According to r2SCAN+U, majindeite (Mg2Mo3O8) has an elastic constant (C11) of 359 GPa, an elastic constant (C12) of 134 GPa, an elastic constant (C13) of 104 GPa, an elastic constant (C33) of 245 GPa and an elastic constant (C44) of 60.7 GPa.
According to r2SCAN meta-GGA, RuTa5 (C2/m) has a field gradient Vzz (Ru) of 7.78 ×10²¹ V/m², a field gradient's asymmetry (Ru) of 0.49, a quadrupole coupling size (Ru) of 86.5 MHz and a highest NQR line (Ru) of 24.9 MHz.
According to r2SCAN, from the Fermi surface, B2CPt2Y (I4/mmm) has a mean plasma frequency of 5.04 eV.
At the r2SCAN with HSE06 band edges level, Y on Al's site in alpha-Al2O3 (R-3c) (in the growth that favours it most) shows a formation energy with Fermi level in mid gap of 2.97 eV.
According to r2SCAN meta-GGA, CoGeV6 (Pm-3) has an elastic constant (C11) of 344 GPa, an elastic constant (C12) of 123 GPa and an elastic constant (C44) of 87.2 GPa.
At the DFT (PBEsol) level, a neutral Nb-on-Co antisite (site 6 of 6) in Nb3MoCo8 (Cm) (36-atom cell) shows a density of states within about 0.4 eV of the Fermi level of 1.404 states/eV per atom.
At the r2SCAN meta-GGA level, Al4La2MgPt3 (P-4m2) shows a colour CIELAB (L*) of 78, a colour CIELAB (a*) of 2, a colour CIELAB (b*) of 3 and a colour CIELAB (C*) of 3.
At the r2SCAN+rVV10 level, Au2K2NpTe4 (C2/m) shows an energy of formation of -0.9 eV/atom.
At the r2SCAN meta-GGA level, Ag2Mg3Sc (P6_3/mmc) shows an interband ε2 (0.5 eV) of 88, an interband ε2 (0.75 eV) of 40, an interband ε2 (1 eV) of 46, an interband ε2 (1.25 eV) of 21, an interband ε2 (1.5 eV) of 13 and an interband ε2 (2 eV) of 11.
At the r2SCAN meta-GGA level, VW3 (Immm) shows an energy of formation of -0.1 eV/atom.
At the rSCAN level, IrPSi (Pmn2_1) (remark: doubtful: the gap is so narrow that the bands may be crossed or inverted) shows a theoretical smallest direct gap of 0.821 eV.
According to r2SCAN meta-GGA, Mn4S8Y (R-3m) has a magnetisation of 0.22 T and a spin polarisation at Fermi level of 89 %.